Formula, Space group, Functional, Color coordinate L*, a* value, CIELAB b*, C* value in CIELAB color space
SrRhPdGe2, P4/nmm, DFT-r2SCAN, 81, -3, 12, 12
Zr5Sn3C, No. 193, DFT-r2SCAN, 76, -3, 3, 4
TiTa2W, No. 225, DFT-r2SCAN, 72, 4, -2, 4
Ba2AcPaN4, No. 10, DFT-r2SCAN, 56, 0.00, -3, 3
Zr3Mo4, No. 139, DFT-r2SCAN, 82, 0.00, 2, 2
Ca3Ag2In4, C2/m, DFT-r2SCAN, 85, -1, 10, 10
BaRh2AsP, No. 107, DFT-r2SCAN, 67, -1, 1, 1
Ba2Ir2Sn2B, No. 12, DFT-r2SCAN, 69, -2, -2, 2